Tl2SiF6 (thallium hexafluorosilicate) (Fm-3m, cubic) was studied in r2SCAN+rVV10, where its net spin moment equals 0.00 μB/atom. D022 titanium trialuminide (at a pressure of 6 GPa) was studied in PBEsol, where its ΔV/V equals -4.763 %. MgFeGe2O6 (C2/c, monoclinic) was studied in r2SCAN+U, where its maximum local magnetic moment equals 3.46 μB, its saturation magnetization equals 0.00 T and its E(lowest non-FM order) − E(FM) equals -2 meV per magnetic atom. NiAg2Al (F-43m) was studied in EAM (force field) (remark: without LO-TO splitting), where its highest phonon wavenumber at q = 0 (without LO–TO splitting) equals 212 cm⁻¹.